According to DFT-LDA, trigonal ScInRb2S4 (P-3m1) has a unit cell volume of 185.6 Å³ and a number of atoms in the cell of 8.

According to r²SCAN, cubic BeIrFeV (F-43m) has a unit cell volume of 181.6 Å³ and a number of atoms in the cell of 16.